[r²SCAN] WSi in Pnma, (011) surface: surface energy = 2.29 J/m2
[r²SCAN] V3W4Mo4(110) surface in C2/m: surface energy = 3.36 J/m2
[r²SCAN] ErCu4Be(30-31) surface in P-6m2: surface energy = 1.67 J/m2
[r²SCAN] Al2GeSe(0001) surface in R-3m: surface energy = 0.03 J/m2
[r2SCAN+rVV10] Mg3Pd2Te7(0001) surface in P-3m1: surface energy = 0.23 J/m2
[r²SCAN] Y2Si3 in Imm2, (013) surface: surface energy = 0.92 J/m2
[WC] LaAu2Ag2(100) surface in I4/mmm, d_slab = 6.0 Å (remark: doubtful: it includes the strain energy of another functional's geometry): surface energy = 1.32 J/m2
[r²SCAN] Cu7Ag in Fm-3m, (110) surface, ending in half a plane of Cu over Cu3Ag: surface energy = 1.58 J/m2
[PBEsol] SrIr2SnSb(100) surface in P4/nmm, d_slab = 8.8 Å: surface energy = 1.00 J/m2
[r²SCAN] Ge4S2SeTe(010) surface in P21/m, d_slab = 5.9 Å (remark: doubtful: it includes the strain energy of another functional's geometry): surface energy = 0.26 J/m2
[r²SCAN] TeO3(01-12) surface in R-3c: surface energy = 1.36 J/m2
[r²SCAN] Sr3BeN2O in P4/mmm, (110) surface, 13.2 Å film: surface energy = 0.61 J/m2
[r2SCAN+U+rVV10] monoclinic CoV2O6(201) surface: surface energy = 0.79 J/m2
[r²SCAN] HoRh2Si2(101) surface in I4/mmm, terminated by half a plane of Ho, with Rh beneath: surface energy = 2.14 J/m2
[r²SCAN] BaSrSn in Pnma, (011) surface: surface energy = 0.56 J/m2
[r²SCAN] G-phase MnAl12(100) surface: surface energy = 1.21 J/m2
[LDA] TiNb2Mo(110) surface in F-43m, d_slab = 4.5 Å (remark: doubtful: it includes the strain energy of another functional's geometry): surface energy = 2.42 J/m2
[r2SCAN+rVV10] WMo3Se2S6(10-16) surface in P-6m2 (remark: may be polar): surface energy = 1.28 J/m2
[r2SCAN+rVV10] In13P11S3(41-50) surface in P3 (remark: may be polar): surface energy = 0.79 J/m2
[r2SCAN+rVV10] SrAg2Te2(0001) surface in P-3m1, Ag-terminated, with Te beneath: surface energy = 0.40 J/m2
[r2SCAN+rVV10] TiSe3(100) surface in P21/m, Se-terminated, with Se and Ti beneath: surface energy = 0.29 J/m2
[r²SCAN] Zn2GeS4(103) surface in I-4 (remark: may be polar): surface energy = 0.64 J/m2
[r2SCAN+rVV10] NaZn2GaSe4(101) surface in I-42m: surface energy = 0.45 J/m2
[r2SCAN+rVV10] Ca4Al2Si2O11(110) surface in C2: surface energy = 1.61 J/m2
[r²SCAN] delta′-NbN(20-21) surface in P63/mmc: surface energy = 2.47 J/m2
[r2SCAN+rVV10] L11 AgSbTe2(10-14) surface, AgSbTe2-terminated, with AgSbTe2 beneath: surface energy = 0.40 J/m2
[r2SCAN+rVV10] AgSbTe(110) surface in P21/c: surface energy = 0.33 J/m2
[r2SCAN+rVV10] TaOBr3(100) surface in P42/mnm: surface energy = 0.24 J/m2
[r²SCAN] MnRhSi(100) surface in Pnma: surface energy = 1.81 J/m2
[r2SCAN+U] orthorhombic Ca3Mn2O7(110) surface in Cmc21, terminated by O (out of CaO), with Ca (out of CaO) and O beneath: surface energy = 1.41 J/m2
[r²SCAN] Mg3ZnTe4 in P-43m, (310) surface (remark: perhaps lowered by a distortion): surface energy = 0.52 J/m2
[r2SCAN+rVV10] NaTlS3(001) surface in Cmc21 (remark: perhaps lowered by a distortion): surface energy = 0.48 J/m2